DFT results

We ran r2SCAN with HSE06 band edges on Sb_{Se} in FeSe2 (iron diselenide) (space group Pa-3, #205) and found that its ε(0/-) − Ev is 1.16 eV and its Ec − ε(0/-) is 0.43 eV. When O_{i} in hexagonal diyttrium dioxide sulfide (space group P-3m1, #164) is calculated with HSE (remark: further charges may be stable), the ε(2+/0) − Ev is 0.25 eV, the Ec − ε(2+/0) is 3.89 eV, the ε(0/2-) − Ev is 1.77 eV and the Ec − ε(0/2-) is 2.37 eV. We ran r2SCAN with HSE06 band edges on F_{O} in SiO2 (silicon(IV) oxide) (space group C222_1, #20) (8c site (0.16, 0.22, 0.95)) and found that its ε(+/0) − Ev is 4.78 eV, its Ec − ε(+/0) is 2.71 eV, its ε(0/-) − Ev is 5.29 eV and its Ec − ε(0/-) is 2.20 eV. We ran r2SCAN with HSE06 band edges on F on S's site in RuPS (space group P21/c) and found that its ε(+/0) − Ev is 0.61 eV, its Ec − ε(+/0) is 0.62 eV, its ε(0/-) − Ev is 0.94 eV and its Ec − ε(0/-) is 0.29 eV. We ran r2SCAN with HSE06 band edges on Co_{i} in B-ditantalum pentoxide (remark: further charges may be stable) and found that its ε(4+/3+) − Ev is 0.88 eV, its Ec − ε(4+/3+) is 3.82 eV, its ε(3+/2+) − Ev is 2.19 eV, its Ec − ε(3+/2+) is 2.50 eV, its ε(2+/+) − Ev is 3.19 eV and its Ec − ε(2+/+) is 1.50 eV. When the Va_{Zr}-Ti_{Zr} complex in monoclinic zirconium(IV) oxide is calculated with r²SCAN (remark: some electrons of Ti_Zr–v_Zr(-5) may be the host's own; Ti_Zr–v_Zr(-5) may not be converged; Ti_Zr–v_Zr can rearrange into a lower defect), the ε(4-/5-) − Ev is 4.28 eV. We ran HSE on O_{i} in La2SiO5 (lanthanum monosilicate) (space group P2_1/c, #14) and found that its ε(2+/+) − Ev is 0.50 eV, its Ec − ε(2+/+) is 5.73 eV, its ε(+/0) − Ev is 1.01 eV, its Ec − ε(+/0) is 5.22 eV, its ε(0/2-) − Ev is 3.11 eV and its Ec − ε(0/2-) is 3.13 eV. When Va_{Te} in CuGaTeSe (space group Cc, #9) is calculated with HSE, the ε(2+/0) − Ev is 0.09 eV, the Ec − ε(2+/0) is 1.27 eV, the ε(0/-) − Ev is 0.99 eV, the Ec − ε(0/-) is 0.37 eV, the ε(-/2-) − Ev is 1.00 eV and the Ec − ε(-/2-) is 0.36 eV. When the Si_{C}-Mg_{Si} complex in 4H-carborundum is calculated with HSE, the ε(3+/0) − Ev is 1.07 eV, the Ec − ε(3+/0) is 2.07 eV, the ε(0/-) − Ev is 1.48 eV, the Ec − ε(0/-) is 1.66 eV, the ε(-/2-) − Ev is 2.38 eV and the Ec − ε(-/2-) is 0.76 eV. We ran DD-RSH-CAM on H_{i} in PtOF2 (space group Pca2_1, #29) and found that its ε(+/0) − Ev is 2.61 eV and its Ec − ε(+/0) is 1.00 eV. We ran HSE on Va_{Rb} in 6H-rubidium magnesium trifluoride (Wyckoff 4f, x = 1/3, y = 2/3, z = 0.1) (remark: further charges may be stable) and found that its ε(0/-) − Ev is 0.90 eV and its Ec − ε(0/-) is 8.39 eV. We ran PBE0 on the Al_{Y}-Al_{Y} complex in C-type yttrium sesquioxide and found that its ε(+/0) − Ev is 1.60 eV and its ε(0/-) − Ev is 5.58 eV.